LaMgMnSi2 in I-4m2 | DFT-r2SCAN | average QTAIM charge of La: 1.42 e | average QTAIM charge of Mg: 1.55 e | average QTAIM charge of Mn: 0.24 e | average QTAIM charge of Si: -1.61 e
Ga₃CoDy₈ in P6₃mc | DFT-r2SCAN | average QTAIM charge of Dy: 1.12 e | average QTAIM charge of Co: -2.55 e | average QTAIM charge of Ga: -2.14 e
Zr₄N₃ in I4/mmm | DFT-r2SCAN | average QTAIM charge of Zr: 1.50 e | average QTAIM charge of N: -2.00 e
Cu₂Ni₉Co in P4/mmm | DFT-r2SCAN | average QTAIM charge of Co: 0.24 e | average QTAIM charge of Ni: -0.03 e | average QTAIM charge of Cu: 0.04 e
Ca₅V₃O₁₄ in P6₃/m | DFT-r2SCAN | average QTAIM charge of Ca: 1.65 e | average QTAIM charge of V: 2.23 e | average QTAIM charge of O: -1.07 e
CrB-type YSi in Cmcm | DFT-r2SCAN | average QTAIM charge of Y: 1.51 e | average QTAIM charge of Si: -1.51 e
PdBiS in P2₁3 | DFT-r2SCAN | average QTAIM charge of Bi: 0.82 e | average QTAIM charge of Pd: -0.08 e | average QTAIM charge of S: -0.74 e
AlZn₂CuTe₄ in I4̄2m | r2SCAN+rVV10 | average QTAIM charge of Cu: 0.22 e | average QTAIM charge of Zn: 0.58 e | average QTAIM charge of Al: 1.99 e | average QTAIM charge of Te: -0.84 e
Bi₂Ni₄Hf₃Sb₂ in I4̄2m | DFT-r2SCAN | average QTAIM charge of Hf: 1.59 e | average QTAIM charge of Ni: -0.77 e | average QTAIM charge of Bi: -0.34 e | average QTAIM charge of Sb: -0.50 e
SnAgCsCl₆ in P312 | r2SCAN+rVV10 | average QTAIM charge of Cs: 0.90 e | average QTAIM charge of Ag: 0.64 e | average QTAIM charge of Sn: 2.15 e | average QTAIM charge of Cl: -0.61 e
InCu₂Si in P2₁/m | DFT-r2SCAN | average QTAIM charge of Cu: -0.27 e | average QTAIM charge of In: 0.44 e | average QTAIM charge of Si: 0.09 e
C20H36N4O4P2S4 in P-1 | r2SCAN+rVV10 | average QTAIM charge of C: 0.19 e | average QTAIM charge of H: 0.08 e | average QTAIM charge of P: 3.33 e | average QTAIM charge of O: -1.36 e | average QTAIM charge of N: -1.46 e | average QTAIM charge of S: -0.53 e